First-principles data

Formula, Symmetry, Theory, Remark, Bulk over shear modulus, Longitudinal sound speed [km/s], Transverse sound speed [km/s], Mean sound speed [km/s], Debye temperature [K], Minimum lattice thermal conductivity [W/(m K)]
Ti4Mo2C3P3, No. 15, r2SCAN meta-GGA, "metallic, and in good metals electrons carry most of the heat", 1.47, 8.51, 5.09, 5.63, 722, 1.9
In5SnBi, P4/mmm, r2SCAN meta-GGA, "metallic, and in good metals electrons carry most of the heat", 7.07, 2.59, 0.89, 1.02, 99, 0.26
Sn3B3O7F, No. 33, r2SCAN meta-GGA, -, 1.63, 3.52, 2.04, 2.27, 269, 0.67
orthorhombic MgB12C2, -, r2SCAN meta-GGA, -, 1.03, 14.0, 9.13, 10.0, 1540, 4.8